First-principles data

Formula & Symmetry & Method & Result \\
\hline
Rb$_{2}$TlAlAs$_{2}$ & Ibam, orthorhombic & r²SCAN+rVV10 & number of electrons in occupied 4p states per Rb atom 6.0; occupied Rb 4p band center relative to the valence band maximum -12.53 eV; number of electrons in occupied 6s states per Tl atom 1.8; occupied Tl 6s band center relative to the valence band maximum -5.64 eV; number of electrons in occupied 6p states per Tl atom 1.4; number of electrons in occupied 3p states per Al atom 1.8 \\
Sc3Nb & Pmm2 & r2SCAN & elastic constant C$_{11}$ 138 GPa; elastic constant C$_{12}$ 43.9 GPa; elastic constant C$_{13}$ 52.9 GPa; elastic constant C$_{22}$ 129 GPa; elastic constant C$_{23}$ 56.8 GPa; elastic constant C$_{33}$ 127 GPa \\
K$_{2}$BaPaTe$_{4}$ & P2/m, monoclinic & r²SCAN+rVV10 & conduction-band density-of-states effective mass 14 mₑ; 300 K effective density of conduction-band states N$_{C}$ 1.3e+21 cm⁻³; energy of the next same-spin conduction band above the lowest conduction band 0.00 eV; hole DOS effective mass 14 mₑ; effective DOS N$_{v}$ (T = 300 K) 1.3e+21 cm⁻³; splitting between the top valence band and the next same-spin band 0.70 eV \\
SrMgSi & Pnma, orthorhombic & r²SCAN+rVV10 & calculated energy gap 0.20 eV \\